First-principles data

- wurtzite BP: r2SCAN+rVV10 total spin moment 0.00 μB per formula unit
- Mg3FeCr8O16 (Cm, #8): PBE+U (remark: another spin order may be lower) total spin moment 4.00 μB per formula unit
- NaRu(PO4)2 (C2/m, #12): r²SCAN total spin moment 0.00 μB per formula unit
- TbOBr (P4/nmm, #129): r²SCAN (remark: 4f moments left out) total spin moment 0.00 μB per formula unit